Calculations on Mg2Ni2H5 (space group P4/mmm) with DFT (r2SCAN) yield a plasma frequency of 4.80 eV, a rms Fermi velocity of 7.27 ×10⁵ m/s, a resistivity times mean free path of 17.2 ×10⁻¹⁶ Ω m², a lowest plasma frequency of 3.18 eV, a highest plasma frequency of 5.43 eV and a resistivity times mean free path along best axis of 13.9 ×10⁻¹⁶ Ω m².